Simulation summary

formula, symmetry, system, theory, result
sodium beryllium antimonide (NaBeSb), "P63/mmc, hexagonal", 300 K, DFT-r2SCAN, median vg of heat-carrying phonons along the direction of lowest κ 1.7 km s⁻¹; median relaxation time τ of the heat carriers in the most thermally resistive direction 11 ps
β-PtO2, Pnnm, at 300 K, DFT-r2SCAN, median group velocity of heat-carrying phonons along the direction of highest thermal conductivity 2.9 km s⁻¹; κ-weighted median phonon lifetime for transport along the most conductive direction 46 ps
szomolnokite (FeSO4·H2O), C2/c, at 300 K, r2SCAN+U, median heat-carrier speed 2.7 km s⁻¹
bismuth selenide (Bi2Se3), "P21/m, monoclinic", 300 K, r2SCAN+rVV10, median group velocity of heat-carrying phonons along the direction of highest thermal conductivity 1.2 km s⁻¹; κ-weighted median phonon lifetime for transport along the most conductive direction 18 ps
La8O8Te3Se, P4/mmm, at 300 K, DFT-r2SCAN, median vg of heat-carrying phonons along the direction of lowest κ 1.9 km s⁻¹; median relaxation time τ of the heat carriers in the most thermally resistive direction 19 ps
La2Mn2O3Se2, "I4/mmm, tetragonal", 300 K, DFT-r2SCAN, median group velocity of heat-carrying phonons along the direction of highest thermal conductivity 2.2 km s⁻¹; κ-weighted median phonon lifetime for transport along the most conductive direction 2.0 ps
MgIn2(BO3)2, "P-1, triclinic", 600 K, DFT-r2SCAN, median vg of heat-carrying phonons along the direction of lowest κ 1.5 km s⁻¹; median relaxation time τ of the heat carriers in the most thermally resistive direction 3.6 ps
FrCaBO3, P213, at 300 K, DFT-r2SCAN, median heat-carrier speed 1.7 km s⁻¹
LaAsP4, "P21/m, monoclinic", 600 K, DFT-r2SCAN, median group velocity of heat-carrying phonons along the direction of highest thermal conductivity 1.9 km s⁻¹; κ-weighted median phonon lifetime for transport along the most conductive direction 6.5 ps
BaMg2(PO4)2, R-3, at 300 K, DFT-r2SCAN, median group velocity of heat-carrying phonons along the direction of highest thermal conductivity 2.4 km s⁻¹; κ-weighted median phonon lifetime for transport along the most conductive direction 2.3 ps
NaNdS2, R-3m, at 600 K, DFT-r2SCAN, median vg of heat-carrying phonons along the direction of lowest κ 2.0 km s⁻¹; median relaxation time τ of the heat carriers in the most thermally resistive direction 12 ps
KNiPS4, P42/mnm, at 300 K, r2SCAN+rVV10, median vg of heat-carrying phonons along the direction of lowest κ 1.3 km s⁻¹; median relaxation time τ of the heat carriers in the most thermally resistive direction 9.9 ps